According to r²SCAN, SrCu3Al2 in Cmmm has a unit cell volume of 205.4 Å³ and a number of atoms in the cell of 12.

According to GGA-PBEsol, LuGaO3 in P63/mmc has a unit cell volume of 117.0 Å³ and a number of formula units Z of 2.

At the r²SCAN level, V$_{2}$AlB$_{6}$ (vanadium aluminum boride) in P6/mmm, No. 191 shows a unit cell volume of 72.09 Å³ and a number of formula units Z of 1.

According to PET-OMAD-S (machine-learned potential), TaNb$_{2}$CuAl$_{7}$ intermetallic in Cm, No. 8 has a unit cell volume of 343.0 Å³, a number of atoms in the cell of 22 and a volume per atom of 15.59 Å³.